{"compound": "Hf0.952Pt0.048Se2", "space_group": "P-3m1", "system": "statistically disordered mixed crystal", "method": "r2SCAN+rVV10", "ΔEf [eV/atom]": -1.48}
{"compound": "tetragonal CoZn2", "space_group": "I4_1/amd", "method": "DFT-r2SCAN", "ΔEf [eV/atom]": -0.02}
{"compound": "Zn2SeS", "space_group": "P-4m2", "system": "1 + 1 superlattice", "method": "DFT-r2SCAN", "remark": "doubtful", "average κL at 300 K [W/mK]": 18.79}
{"compound": "tetragonal LiCuO", "space_group": "I4/mmm", "system": "holes", "method": "HSE06 with spin–orbit coupling", "maximum PF/τ at 300 K [×10¹⁰ W/(m K² s)]": 5.8, "maximum PF/τ at 600 K [×10¹⁰ W/(m K² s)]": 13, "maximum PF/τ at 900 K [×10¹⁰ W/(m K² s)]": 19}
{"compound": "TlSe-type TlInS2", "method": "r2SCAN+rVV10", "modulus of elasticity in shear [GPa]": 16.5, "Young's modulus [GPa]": 42.7, "Poisson's ratio σ": 0.30, "mass per unit volume [g cm⁻³]": 6.29, "hydrostatic bulk modulus [GPa]": 34.0, "A^U": 1.1}
{"compound": "RhAl2", "space_group": "Fd-3m", "method": "DFT-r2SCAN", "net magnetic moment μ [Bohr magnetons per atom]": 0.00}
{"compound": "AlP0.6875Sb0.3125/GaAs0.8125P0.1875 on GaAs(001)", "method": "HSE06 with spin–orbit coupling", "barrier height for electrons going from AlP0.6875Sb0.3125 to GaAs0.8125P0.1875 [eV]": 0.140, "barrier height for holes going from AlP0.6875Sb0.3125 to GaAs0.8125P0.1875 [eV]": -0.105, "calculated band gap of AlP0.6875Sb0.3125 [eV]": 1.424, "calculated band gap of GaAs0.8125P0.1875 [eV]": 1.459}
{"compound": "triclinic V13Re2", "space_group": "P-1", "method": "DFT-r2SCAN", "middle principal plasma frequency normalised by the highest": 0.94, "fraction of incident solar radiation absorbed by a flat surface [%]": 37, "daylight transmittance at a film thickness of 200 nm [%]": 0.00, "Q_LSP (−ε′/ε″) at 555 nm": 0.00, "R at 555 nm [%]": 55, "polarization contrast in reflectance at 555 nm [points]": 1}
{"compound": "hexagonal SmPdIn(0001) slab", "space_group": "P-62m", "method": "the study of adsorption in HSE06+D4 (starting from r2SCAN's structures)", "energy of adsorption of sulfur from D4-corrected HSE06 [eV]": -3.829}
{"compound": "In5Sb", "space_group": "Cmmm", "method": "DFT-r2SCAN", "Vzz at the Sb nucleus [×10²¹ V/m²]": 16.6, "ηQ(Sb)": 0.54, "Sb quadrupolar coupling constant CQ (absolute value) [MHz]": 218, "highest pure quadrupole resonance frequency of antimony [MHz]": 62.1}
{"compound": "tetragonal LaNi2Zn9", "space_group": "I4_1/amd", "method": "DFT-r2SCAN", "reflectance at 450 nm [%]": 60, "reflectance at 550 nm [%]": 62, "reflectance at 633 nm [%]": 60, "reflectance at 650 nm [%]": 60}
{"compound": "monoclinic Y2Cr4Co3C3", "space_group": "C2/c", "method": "DFT-r2SCAN", "Vzz at the Y nucleus [×10²¹ V/m²]": 5.23, "ηQ(Y)": 0.34}
{"compound": "orthorhombic CeNiSn3", "space_group": "Cmmm", "method": "DFT-r2SCAN", "Ni–Sn nearest-neighbor distance [angstrom]": 2.47, "Ce–Sn nearest-neighbor distance [angstrom]": 3.36}
{"compound": "tetragonal YFe2B2C", "space_group": "I4/mmm", "method": "DFT-r2SCAN", "unscreened Drude plasma frequency ħω_p [eV]": 2.89, "minimum unscreened plasma energy over polarizations [eV]": 1.70, "lowest plasmon frequency [eV]": 19.06, "solar-weighted absorptance of an optically thick sample [%]": 45, "visible light transmittance of a 10 nm film [%]": 25, "hyperbolic spectral bandwidth Δ(ħω) [eV]": 0.00}
{"compound": "trigonal InSbSSe2", "space_group": "P3m1", "method": "rev-vdW-DF2", "mean atomic volume [Å3/atom]": 25.6}
{"compound": "R-3m Bi2Te3(0001) on P63/mmc WS2(0001)", "method": "r2SCAN+rVV10 with HSE06 band edges", "barrier height for electrons going from WS2 to Bi2Te3 [eV]": -1.10}
{"compound": "cubic HfZn3", "space_group": "Pm-3m", "method": "DFT-r2SCAN", "elastic tensor component C11 [GPa]": 130, "elastic tensor component C12 [GPa]": 104, "elastic tensor component C44 [GPa]": 83.6}
{"compound": "film of Ni2Ge(001) on LiC(101)", "method": "r2SCAN+rVV10", "remark": "this method failed a lab check: work of separation", "W_sep [J/m2]": 1.75}
{"compound": "cubic CmPt2", "space_group": "Fd-3m", "system": "at 12 gigapascals", "method": "PBEsol+SOC", "calculated bandgap [eV]": 0.00}
{"compound": "Y2ZnAl2", "space_group": "C2/m", "method": "DFT-r2SCAN", "mean atomic volume [Å3/atom]": 22.3}
{"compound": "PbTe(111)/CdTe(111)B interface, fit 3", "method": "r2SCAN+rVV10 with HSE06 band edges", "remark": "this method missed its lab check", "barrier height for holes going from PbTe to CdTe [eV]": 0.12, "barrier height for electrons going from CdTe to PbTe [eV]": -0.79, "experiment": "the interface of PbTe with CdTe: valence band offset 0.135 eV (in size, (111) face, PbTe on CdTe(111)B, photoemission), conduction band offset 1.145 eV (in size, (111) face, PbTe on CdTe(111)B, photoemission)"}
{"compound": "orthorhombic KLuZnSe3(1 3 0) slab", "space_group": "Cmcm", "method": "DFT-r2SCAN", "surface energy σ [J/m2]": 0.37}
{"compound": "Pm-3m KTaO3(110) on Amm2 BaTiO3(010), fit 2", "method": "r2SCAN+rVV10", "W_sep [J/m2]": 2.85, "minimum atom–atom distance between film and substrate [angstrom]": 2.04, "interface dipole Δ [eV]": 0.569}
{"compound": "cubic MgZrIrIn", "space_group": "F-43m", "system": "600 K", "method": "DFT-r2SCAN", "median free path of the heat carriers [nm]": 11, "median vg (heat carriers) [km s⁻¹]": 2.2, "thermal-conductivity-weighted median phonon lifetime [ps]": 4.6}